Compound, Symmetry, Functional, Remark, Result
TaSbO5, Pmmm, PBE, -, unit cell volume 203.3 Å³; number of atoms in the cell 14
Mg3Mn2HgS6, No. 156, PET-OMat-S (machine-learned potential), not the ground state, cell volume 280.9 Å³; number of atoms in the cell 12
Sr2Pt6Sn, No. 12, SOGGA11, -, volume of the unit cell (Z = 2) 363.6 Å³
SiSn, I-4m2, PET-OMAD-S (machine-learned potential), -, cell volume V 84.37 Å³; number of formula units Z 2; volume per atom 21.09 Å³
TlPb3Se4, No. 221, r²SCAN+rVV10, -, volume of the unit cell (8 atoms) 227.7 Å³
Ag5F6, C2/m, r2SCAN, -, cell volume (22 atoms) 332.2 Å³; volume per atom 15.10 Å³
calcium silicon nitride, No. 122, r²SCAN+rVV10, -, cell volume V (16 atoms) 190.1 Å³
Bi6MnTe10, R-3m, r²SCAN+rVV10, -, unit cell volume (hexagonal axes) 1720 Å³; number of formula units Z 3
AgNO3, R-3c, CHGNet 0.3.0 (machine-learned potential), -, "unit cell volume (hexagonal axes, 30 atoms) 438.9 Å³"
CsBiCl6, No. 166, PET-OMat-S (machine-learned potential), -, "unit-cell volume (hexagonal axes, 24 atoms) 894.9 Å³"
Fe2MnNi, No. 10, SevenNet-l3i5 (machine-learned potential), -, unit cell volume 44.93 Å³; number of formula units Z 1
Zr2AgNi, P4/mmm, EAM (force field), doubtful: it relaxed to a cell whose proportions differ from the given one's by over 8%, unit cell volume 72.64 Å³; number of formula units Z 1
fcc ruthenium metal, -, PET-OMat-S (machine-learned potential), -, volume of the conventional unit cell (4 atoms) 55.29 Å³
Au2AgSn2, P3m1, r2SCAN, -, volume of the conventional unit cell (Z = 1) 111.7 Å³
ferroelectric sodium nitrite, -, r2SCAN, -, volume of the conventional unit cell (Z = 2) 103.7 Å³
cubic lanthanum aluminum oxide, -, revTPSS, -, unit cell volume 54.38 Å³; number of atoms in the cell 5
Mg2CdS2Se, Cmc21, r2SCAN, -, cell volume 591.1 Å³; number of formula units Z 4
In2GaAlSbAs3, No. 25, PW91, -, conventional cell volume 224.1 Å³; number of formula units Z 1
BaAu2(SO4)2, No. 68, r²SCAN+rVV10, -, volume of the conventional unit cell (Z = 4) 780.0 Å³
lead zirconium oxide, No. 38, RPBE, -, cell volume (Z = 2) 154.1 Å³; volume per atom 15.41 Å³
CsK2PuF6, No. 146, r2SCAN, -, "volume of the unit cell (hexagonal axes, Z = 3) 667.2 Å³"
TaTiSi4, C2/m, HSE06, -, unit cell volume 171.5 Å³; number of atoms in the cell 12
Pb2SnTiO6, No. 123, PBE, -, cell volume V 134.4 Å³; number of atoms in the cell 10; volume per atom 13.44 Å³
Hf4AuCuAl6, No. 12, MACE-MPA-0 (machine-learned potential), -, unit cell volume 411.7 Å³; number of atoms in the cell 24